First-principles data

compound & space group & theory & remark & result \\
\hline
ThP2S6 & P42/m, no. 84 & r²SCAN+rVV10 & - & total magnetic moment 0.00 μB/formula unit \\
Pt8Cr2V & Immm, no. 71 & vdW-DF2 & other calculations of this phase find no net moment & total spin moment 4.90 μB per formula unit \\
CrMgLa2O6 & P-1, no. 2 & DFT (r2SCAN) & the magnetic order is undecided & total magnetic moment 2.0 μB/formula unit \\
FeLuNO & P4/mmm, no. 123 & DFT-PBEsol & another spin order may be lower & total magnetic moment 3.78 μB/formula unit \\
Mn3Ti5C & P4/mmm, no. 123 & DFT (r2SCAN) & the magnetic order is undecided & magnetic moment 1.61 μB per formula unit \\
OsSm3 & Pnma, no. 62 & DFT (r2SCAN) & 4f moments left out & total spin moment per formula unit 0.00 μB \\
Al2RuTi & Fm-3m, no. 225 & WC & - & magnetic moment per formula unit 0.45 μB \\
AgGdOS & P4/nmm, no. 129 & hybrid DFT (HSE06) & another spin order may be lower & net magnetic moment 7.0 μB/formula unit \\
AlZnAu4Sc2 & Pmma, no. 51 & DFT (r2SCAN) & - & magnetic moment 0.00 μB/formula unit \\
Ni3La2 & Cmce, no. 64 & DFT (r2SCAN) & - & net magnetic moment 0.00 μB per formula unit \\
VZrS4 & P-3m1, no. 164 & DFT (LDA) & another spin order may be lower & net magnetic moment 1.00 μB per formula unit \\
Y3NiAlS7 & P63 & DFT (r2SCAN) & - & magnetic moment 0.00 μB per formula unit \\
BiLaGeO6 & P312, no. 149 & r²SCAN+rVV10 & - & net magnetic moment 0.00 μB/formula unit \\
MnCr6V2 & C2/m, no. 12 & DFT (r2SCAN) & - & net magnetic moment 0.00 μB per formula unit \\
InCu4V & P63mc, no. 186 & DFT-PBE & another spin order may be lower & total spin moment 2.57 μB/formula unit \\
Pt4VMnTa2 & Cmmm, no. 65 & hybrid DFT (HSE06) & another spin order may be lower & magnetic moment 4.25 μB/formula unit \\
Mn2TiP12 & C2/c, no. 15 & DFT (r2SCAN) & - & net moment 0.48 μB/formula unit \\
Al3Rh2Ru2Ti2 & I4/mmm, no. 139 & DFT (r2SCAN) & - & total moment μ_tot 0.00 μB per formula unit \\
Li2PoO3 & C2/c, no. 15 & DFT (r2SCAN) & - & net moment 0.00 μB/formula unit \\
NiLiPd6Pt4 & I4/mmm, no. 139 & BEEF-vdW & another spin order may be lower & total magnetic moment 3.27 μB per formula unit \\
MnNi9Sn2 & P4/mmm & DFT (r2SCAN) & - & magnetic moment 6.72 μB per formula unit \\
Cr2SrF6 & P-31m, no. 162 & PBEsol+SOC & another spin order may be lower & total magnetic moment 8.00 μB/formula unit \\
SnZrS2 & P63/mmc, no. 194 & DFT (r2SCAN) & - & total moment μ_tot 0.00 μB per formula unit \\
NpU3Cs3S8 & R-3m, no. 166 & r²SCAN+rVV10 & - & total spin moment 12.0 μB per formula unit \\
W3HfCs2O12 & R-3m, no. 166 & DFT (r2SCAN) & - & total spin moment per formula unit 0.00 μB \\
Cu2CSe3 & Cmc21, no. 36 & r²SCAN+rVV10 & - & net moment per formula unit 0.00 μB \\
Fe2Sb2O7 & C2/m, no. 12 & hybrid DFT (HSE06) & not the ground state & magnetic moment 8.06 μB per formula unit \\
La2CdMnO6 & R-3 & DFT (r2SCAN) & another spin order may be lower & magnetic moment per formula unit 3.0 μB \\
TaNi2Te2 & Pnma & optB88-vdW & - & magnetic moment per formula unit 0.00 μB \\
AuBaAs & Cmcm, no. 63 & r²SCAN+rVV10 & - & total spin moment per formula unit 0.00 μB \\
L10 FeNi & P4/mmm, no. 123 & DFT-PBE & - & total magnetic moment 3.23 μB per formula unit \\
MoCs2Cl3Br3 & R3m, no. 160 & AM05 & another spin order may be lower & net moment m per formula unit 2.00 μB \\